Calculated properties

HSE06 run on Hf3O8Pb [P-4m2, tetragonal] finished: cell volume V = 173.6 Å³, number of atoms in the cell = 12
PBE+D3(BJ) run on InGaS2 [R3m] finished: cell volume V (hexagonal axes) = 284.0 Å³, number of formula units Z = 3
GFN1-xTB (tight binding) run on MoS3Se5W3 [P3m1, trigonal] (remark: doubtful: it relaxed to a cell whose proportions differ from the given one's by over 8%) finished: unit-cell volume = 218.9 Å³, number of atoms in the cell = 12
rigid-ion Morse (force field) run on MgO5Zn4 [R3m, rhombohedral] finished: volume of the conventional unit cell (hexagonal axes) = 352.3 Å³, number of formula units Z = 3
r2SCAN run on Li14MgO8 [Imm2, orthorhombic] finished: volume of the conventional unit cell = 390.5 Å³, number of formula units Z = 2
r2SCAN+U run on Cl5KMnRb [Pmmm, orthorhombic] finished: unit-cell volume (Z = 1) = 239.0 Å³, volume per atom = 29.88 Å³
revPBE run on CGeV2 MAX phase finished: unit cell volume = 96.80 Å³, number of formula units Z = 2
revTPSS run on Sm5Co7BH9 [P4/nmm] finished: cell volume = 525.8 Å³, number of formula units Z = 2
r2SCAN run on Ca11O24Re4 [I4_1, tetragonal] finished: cell volume V = 1978 Å³, number of formula units Z = 4
r2SCAN run on LaLuO6Sc2 [Pmc2_1, orthorhombic] finished: conventional cell volume = 252.2 Å³, number of formula units Z = 2, volume per atom = 12.61 Å³
PBE+D3(BJ) run on MoSe3Y [P3m1, trigonal] finished: conventional cell volume = 128.4 Å³, number of formula units Z = 1, volume per atom = 25.68 Å³
r2SCAN run on LaNiSi2 [Cmcm, orthorhombic] finished: unit-cell volume = 287.8 Å³, number of formula units Z = 4